compound, space group, system, method, cutoff frequency for 50% of the phonon heat transport [1/cm], cutoff frequency for 90% of the phonon heat transport [1/cm]
rhombohedral Zr3InF15, R-3c, at 300 K, DFT-r2SCAN, 77, 239